LiZnN in F-43m by DFT (LDA) -> volume of the conventional unit cell (Z = 4) 110.3 Å³
Rb2Li4Ac2BiSb3 in Cm by DFT-r2SCAN -> volume of the conventional unit cell 783.3 Å³, number of formula units Z 2, volume per atom 32.64 Å³
La₂YIn₃Se₅S in P1 by SevenNet-l3i5 (machine-learned potential) -> volume of the conventional unit cell (12 atoms) 375.5 Å³, volume per atom 31.30 Å³
Cd₃HgS₂Se₂ in Pmm2 by Stillinger-Weber (force field) -> volume of the conventional unit cell 210.5 Å³, number of formula units Z 1, volume per atom 26.31 Å³
tetragonal TiSnO3 in P4mm by r2SCAN+rVV10 -> volume of the conventional unit cell 64.60 Å³, number of atoms in the cell 5, volume per atom 12.92 Å³
Hf₃Zr₃CoBi₂ in P-62m by PET-MAD-S 1.6 (machine-learned potential) -> volume of the conventional unit cell 195.5 Å³, number of formula units Z 1
Y₅GaTe₄ in I4/m by r2SCAN+rVV10 -> volume of the conventional unit cell 570.0 Å³, number of atoms in the cell 20, volume per atom 28.50 Å³
Ni₂In₃ in P-3m1 by DFT-PBEsol -> volume of the conventional unit cell (5 atoms) 86.67 Å³, volume per atom 17.33 Å³
Pt3Ga2Al3Si in P3m1 by DFT-r2SCAN -> volume of the conventional unit cell (9 atoms) 152.1 Å³
MgZn2O3 in R3 by rigid-ion Morse (force field) -> volume of the conventional unit cell (hexagonal axes) 423.8 Å³, number of atoms in the cell 36
ScMoC2 in P63/mmc by DFT-r2SCAN -> volume of the conventional unit cell 88.61 Å³, number of atoms in the cell 8
Ti₂CTeSe in Cmcm by optB88-vdW -> volume of the conventional unit cell 439.0 Å³, number of formula units Z 4, volume per atom 21.95 Å³
Sn₂ZnO₂Cl₂ in C2/m by r2SCAN+rVV10 -> volume of the conventional unit cell (14 atoms) 269.9 Å³
Ni3Fe in Pmmn by PET-OMat-S (machine-learned potential) -> volume of the conventional unit cell 87.88 Å³, number of atoms in the cell 8
Eu₂MgAg in Amm2 by DFT-PBE -> volume of the conventional unit cell 250.7 Å³, number of atoms in the cell 8
CaBe2Ge2-type GdIr₂Si₂ by DFT-r2SCAN -> volume of the conventional unit cell (10 atoms) 167.3 Å³